First-principles data

Formula & Symmetry & Method & Result \\
\hline
AgZnZrHf & P4mm & DFT-PBEsol & unit cell volume 74.26 Å³; number of formula units Z 1 \\
CoRu3 & P63/mmc & DFT-r2SCAN & unit cell volume (Z = 2) 102.2 Å³ \\
KSrNi4As4 & Cmmm & r2SCAN+rVV10 & unit cell volume (20 atoms) 369.6 Å³ \\
bcc argon & Im$\bar{3}$m & r2SCAN+D3(BJ) & unit cell volume 76.11 Å³; number of atoms in the cell 2 \\
rock-salt NbC & Fm-3m & r2SCAN+rVV10 & unit cell volume (Z = 4) 91.22 Å³ \\
In$_{2}$Pd & Fm$\bar{3}$m & PET-OMat-S (machine-learned potential) & unit cell volume (Z = 4) 271.1 Å³ \\
Os$_{2}$LiRbO$_{8}$ & C2/m & DFT-r2SCAN & unit cell volume 404.4 Å³; number of formula units Z 2 \\
brownmillerite-type GaMnSr$_{2}$O$_{5}$ & - & r2SCAN+U & unit cell volume 480.6 Å³; number of formula units Z 4 \\
MoW$_{2}$N$_{3}$ & P3m1 & DFT-PBE & unit cell volume (12 atoms) 142.6 Å³ \\
LaMgCu & P-62m & DFT-r2SCAN & unit cell volume (Z = 3) 215.0 Å³ \\
ordered Si$_{0.5}$Ge$_{0.5}$ & P6$_{3}$/mmc & GFN1-xTB (tight binding) & unit cell volume 74.30 Å³; number of atoms in the cell 4 \\
AlZn$_{4}$Cd$_{2}$CuS$_{8}$ & P$\bar{4}$2m & DFT-r2SCAN & unit cell volume (16 atoms) 329.6 Å³ \\
GeSi$_{6}$C & P3m1 & DFT-PBEsol & unit cell volume (8 atoms) 142.5 Å³ \\
KCdGeAs2 & P-1 & r2SCAN+rVV10 & unit cell volume (Z = 4) 518.6 Å³ \\
C$_{24}$H$_{15}$F$_{6}$O$_{8}$PSe$_{8}$ & P$\bar{1}$ & rVV10 & unit cell volume (Z = 1) 737.7 Å³; volume per atom 11.90 Å³ \\
Sn$_{4}$CoMn & P4/nbm & DFT-r2SCAN & unit cell volume 240.1 Å³; number of atoms in the cell 12 \\
scheelite-type yttrium vanadate & - & DFT-r2SCAN & unit cell volume 283.2 Å³; number of atoms in the cell 24; volume per atom 11.80 Å³ \\
CuAgCdSiTe4 & C2 & DFT-r2SCAN & unit cell volume (Z = 2) 474.9 Å³; volume per atom 29.68 Å³ \\
AlPdSm & Pnma & DFT-r2SCAN & unit cell volume 246.2 Å³; number of atoms in the cell 12; volume per atom 20.52 Å³ \\
Ta$_{2}$SrBa$_{3}$O$_{9}$ & P$\bar{3}$m1 & DFT-PBEsol & unit cell volume (Z = 1) 231.3 Å³; volume per atom 15.42 Å³ \\
SnVS$_{4}$ & Pmn2$_{1}$ & rVV10 & unit cell volume 256.0 Å³; number of atoms in the cell 12; volume per atom 21.34 Å³ \\
Zn6S3Se2Te & R3m & PET-OMat-S (machine-learned potential) & unit cell volume (hexagonal axes) 821.3 Å³; number of atoms in the cell 36 \\
Nb$_{2}$BiO$_{7}$ & P2 & r2SCAN+rVV10 & unit cell volume 1083 Å³; number of formula units Z 8 \\
Pd$_{2}$MnAs & Fm$\bar{3}$m & MACE-MPA-0 (machine-learned potential) & unit cell volume (16 atoms) 249.3 Å³; volume per atom 15.58 Å³ \\